* Pmmn Ag3Sn(100) with a P6_3/mmc NbSe2(0001) overlayer: r2SCAN+rVV10 separation work 0.933 J m-2, shortest interatomic distance across the interface 2.74 Å, work function of NbSe2 minus that of Ag3Sn 1.24 eV